First-principles data

lanthanum tantalate (LaTaO4) (I41/a, No. 88) | r2SCAN | volume of the conventional unit cell: 339.6 Å³ | number of atoms in the cell: 24
SrAu2Si (Cmcm, No. 63) | r2SCAN | volume of the conventional unit cell: 345.9 Å³ | number of atoms in the cell: 16
TlCuSe (P63/mmc, No. 194) | MS2 | volume of the conventional unit cell (Z = 2): 137.2 Å³
K3Rh9In3Sn8 (R-3m) | r2SCAN+rVV10 | volume of the conventional unit cell (hexagonal axes): 1617 Å³ | number of formula units Z: 3
PtSn4 (Ccce) | r2SCAN | volume of the conventional unit cell: 479.0 Å³ | number of formula units Z: 4 | volume per atom: 23.95 Å³
Cr5CoGa3 (I4mm, No. 107) | r2SCAN | volume of the conventional unit cell: 238.3 Å³ | number of formula units Z: 2
lanthanum titanium trioxide (LaTiO3) (Imma, No. 74) | MACE-MPA-0 (machine-learned potential) | volume of the conventional unit cell (Z = 4): 249.8 Å³ | volume per atom: 12.49 Å³
Si5GeN8 (R-3m, No. 166) | PBE | volume of the conventional unit cell (hexagonal axes): 366.8 Å³ | number of atoms in the cell: 42
PtGe (P4/nmm) | mBEEF | volume of the conventional unit cell (4 atoms): 61.91 Å³
FeGaAl (I4mm) | PET-OMat-S (machine-learned potential) | volume of the conventional unit cell: 78.04 Å³ | number of atoms in the cell: 6 | volume per atom: 13.01 Å³
Ta4Nb4NiPd3 (I4mm, No. 107) | HSE06 | volume of the conventional unit cell (Z = 2): 395.9 Å³
ScGa3O6 (Cm, No. 8) | TPSS | volume of the conventional unit cell: 227.8 Å³ | number of atoms in the cell: 20
Cd3SSe2 (Cm) | r2SCAN | volume of the conventional unit cell (Z = 2): 331.9 Å³
Al3GaP4 (Cm, No. 8) | PET-MAD-S 1.6 (machine-learned potential) | volume of the conventional unit cell (16 atoms): 328.3 Å³ | volume per atom: 20.52 Å³
LaBN2 (R-3c, No. 167) | r2SCAN | volume of the conventional unit cell (hexagonal axes, 72 atoms): 938.9 Å³ | volume per atom: 13.04 Å³
V4Mn (I4/m, No. 87) | PET-OMat-S (machine-learned potential) | volume of the conventional unit cell: 127.6 Å³ | number of atoms in the cell: 10
CsLu7Se11 (Cmce, No. 64) | optB88-vdW | volume of the conventional unit cell (Z = 8): 4344 Å³
HfSnO4 (P-4m2, No. 115) | PBE | volume of the conventional unit cell (6 atoms): 71.01 Å³
Zr2Zn3In (Pmm2, No. 25) | LDA | volume of the conventional unit cell (Z = 1): 104.3 Å³
lanthanum silver oxysulfide (LaAgOS) (P3m1, No. 156) | PBEsol | volume of the conventional unit cell: 85.62 Å³ | number of atoms in the cell: 4
gallium tantalate (GaTaO4) (Cmmm, No. 65) | PET-MAD-S 1.6 (machine-learned potential) | volume of the conventional unit cell: 130.0 Å³ | number of formula units Z: 2
Ni4CoAl5 (P4/mmm, No. 123) | r2SCAN | volume of the conventional unit cell (Z = 1): 116.2 Å³ | volume per atom: 11.62 Å³
Ba3PbTa2O9 (P63/mmc, No. 194) | r2SCAN | volume of the conventional unit cell: 506.5 Å³ | number of formula units Z: 2 | volume per atom: 16.88 Å³
SrMg3SiN4 (I41/a, No. 88) | PBE | volume of the conventional unit cell (Z = 16): 1840 Å³ | volume per atom: 12.78 Å³
Sn4TiS4Se6 (P3m1) | optB88-vdW | volume of the conventional unit cell (Z = 1): 376.0 Å³
Ga2NBr (P-6m2, No. 187) | rVV10 | volume of the conventional unit cell (8 atoms): 174.8 Å³
Ga3AlAs4 (P3m1, No. 156) | GFN1-xTB (tight binding) | volume of the conventional unit cell (16 atoms): 374.5 Å³ | volume per atom: 23.41 Å³
RbCo3O6 (C2/m, No. 12) | r2SCAN | volume of the conventional unit cell (20 atoms): 270.8 Å³
MnZn2 (I41/amd, No. 141) | r2SCAN | volume of the conventional unit cell: 333.8 Å³ | number of formula units Z: 8 | volume per atom: 13.91 Å³
InGaSb (P63/mmc, No. 194) | TM | volume of the conventional unit cell: 137.7 Å³ | number of formula units Z: 2 | volume per atom: 22.95 Å³
Zr3Hf2AlC2 (P3m1) | PBEsol | volume of the conventional unit cell: 138.0 Å³ | number of atoms in the cell: 8 | volume per atom: 17.25 Å³
SiB2O5 (C2, No. 5) | HSE06 | volume of the conventional unit cell (Z = 2): 233.9 Å³